Zn$_{2}$TeSe (space group Cm), at 600 K; r2SCAN+rVV10; frequency below which heat is carried (50%): 38 cm-1; frequency below which heat is carried (90%): 89 cm-1
YVRu$_{2}$ (space group P4/mmm); r2SCAN meta-GGA; interband ε2 (3 eV): 25; interband ε2 (5 eV): 11
Hg3CdS4 (space group I-42m); r2SCAN+rVV10 shifted to the HSE06 gap; refractive index at long wavelengths: 2.81; electronic permittivity: 7.92; refractive index at 589 nm: 2.74; birefringence at long wavelengths: 0.002; birefringence at 589 nm: 0.004; onset of direct absorption at 1 per μm: 0.83 eV
BaAl2Se4 (space group P4/nbm), (310) surface, ending in 0.5 Se (out of 2 Se) over half a plane of Ba, 0.5 Se (out of 2 Se), half a plane of Al, 1.5 Se (out of 2 Se), half a plane of Ba, 1.5 Se (out of 2 Se) and 2 Al, from the bulk band edges; r2SCAN+rVV10; surface electron affinity: 1.80 eV
Pu(BH$_{4}$)$_{2}$ (space group R-3m); HSE06 hybrid DFT; calculated least direct gap: 1.25 eV
Mg2Sb2O7 (space group C2/m); MACE-MPA-0 (machine-learned potential); energy of formation: -1.98 eV/atom
Sc$_{2}$RhCuAl$_{4}$ (space group Amm2); r2SCAN meta-GGA; reflectance (450 nm): 46 %; reflectance (550 nm): 54 %; reflectance (633 nm): 55 %; reflectance (650 nm): 56 %
Y$_{3}$O$_{2}$F$_{5}$ (space group Pnma), at 600 K; r2SCAN meta-GGA; lattice thermal conductivity: 1.7 W/(m K); isotopically pure lattice thermal conductivity: 1.7 W/(m K); lattice thermal conductivity in 100 nm grains: 1.6 W/(m K); lattice thermal diffusivity: 0.57 mm²/s; isochoric heat capacity: 3.05 MJ/(m³ K); heat capacity weighted anharmonic linewidth percent of frequency: 6.6